Q: What does PBEsol give for Na2MgSnSe4 (space group I-4)?
A: The cell volume V is 458.6 Å³ and the number of atoms in the cell is 16.

Q: What does MACE-MPA-0+D3(BJ) (machine-learned potential) give for C16H10ZnN4O2 (space group P-1) (remark: doubtful: it relaxed to a cell whose proportions differ from the given one's by over 8%)?
A: The unit-cell volume is 339.9 Å³ and the number of atoms in the cell is 33.

Task: estimate the PBEsol result for Ti5VSn2O2 (space group Amm2).
Answer: conventional cell volume (20 atoms) 287.5 Å³

Task: estimate the PBEsol result for indium monoiodide (space group Cmcm).
Answer: cell volume 277.2 Å³ and number of formula units Z 4

Q: What does r2SCAN give for V2AlN (space group P63/mmc)?
A: The unit cell volume (8 atoms) is 93.36 Å³.

Q: What does PBEsol give for Zr10Fe10Si10H9 (space group P-4)?
A: The cell volume V is 458.6 Å³ and the number of atoms in the cell is 39.

Q: What does r2SCAN+rVV10 give for CuZnBeInSe4 (space group I-4)?
A: The unit cell volume (Z = 2) is 348.5 Å³.

Task: estimate the r2SCAN result for Co2PdNi (space group I-4m2).
Answer: unit cell volume 95.24 Å³ and number of formula units Z 2